Calculated properties

Task: estimate the MPB, on r2SCAN with the gap of HSE06 result for tetragonal ordered Hg0.25Cd0.75Te (space group #121).
Answer: least pitch of two waveguides at 1550 nm 1259 nm